Calculated properties

Calculations on Zn2ZrTi intermetallic (P4mm) with r2SCAN+rVV10 yield a unit cell volume of 67.52 Å³, a number of formula units Z of 1 and a volume per atom of 16.88 Å³. With vdW-DF-cx, we obtain for Zr10AlSi6Sn (P-31m) a unit cell volume of 337.1 Å³ and a number of atoms in the cell of 18. With PBEsol, we obtain for Pd8Sn2Bi (C2/m) a cell volume of 363.8 Å³, a number of atoms in the cell of 22 and a volume per atom of 16.54 Å³. Calculations on the calcium lanthanum copper telluride CaLaCuTe3 (P21/m) with r2SCAN+rVV10 yield a cell volume V (Z = 2) of 376.3 Å³ and a volume per atom of 31.36 Å³. With PBEsol, we obtain for Np2Pt2In intermetallic (P4/mbm) (remark: not the ground state) a unit cell volume (10 atoms) of 212.7 Å³. With r2SCAN, we obtain for Ti2NbZn (Fm-3m) a unit cell volume of 260.6 Å³ and a number of formula units Z of 4. With HSE06, we obtain for SrCa2Zn3 intermetallic (P4/mmm) a unit cell volume (Z = 1) of 162.6 Å³. Calculations on the bismuth tantalum oxide BiTa3O9 (P21/m) with r2SCAN+rVV10 yield a unit cell volume (Z = 2) of 331.2 Å³. With r2SCAN, we obtain for Tb2PbN (P63/mmc) a volume of the unit cell (8 atoms) of 171.7 Å³ and a volume per atom of 21.46 Å³. With r2SCAN+rVV10, we obtain for C20H8F12N2O8Ru2 (P-1) a unit-cell volume of 600.1 Å³, a number of atoms in the cell of 52 and a volume per atom of 11.54 Å³. Calculations on AgCuZnSnTe4 (I-4) with r2SCAN+rVV10 yield a unit cell volume of 477.0 Å³ and a number of atoms in the cell of 16. Calculations on CuAg2TeS3I (Cm) with SevenNet-0 (machine-learned potential) yield a cell volume of 407.3 Å³ and a number of formula units Z of 2. With Stillinger-Weber (force field), we obtain for CdZnSeTe (Pmm2) a volume of the unit cell of 112.0 Å³, a number of formula units Z of 1 and a volume per atom of 28.01 Å³. With r2SCAN, we obtain for B1 NaBr a unit cell volume of 208.2 Å³ and a number of formula units Z of 4. With r2SCAN, we obtain for the strontium calcium cadmium phosphide SrCa3Cd4P6 (Cm) a conventional cell volume of 641.9 Å³ and a number of atoms in the cell of 28. Calculations on Sr(N3)2 (R-3m) with r2SCAN yield a volume of the unit cell (hexagonal axes) of 339.6 Å³ and a number of atoms in the cell of 21.